Calculated properties

GGA-PBEsol predicts that the Pd-Co-Au compound PdCoAu6 (space group I4/mmm, no. 139) (remark: doubtful) has an average DOS within approximately ±0.2 eV of the Fermi level of 0.812 states/eV per atom.
r2SCAN+rVV10 gives orthorhombic perovskite barium titanate (100) on HgCdTe2(001) [zincblende (100)] an ideal work of separation (W_sep) of 0.39 J/m2, a minimum distance across the interface d_min of 2.65 angstrom and an interface dipole (ID) of 0.14 eV.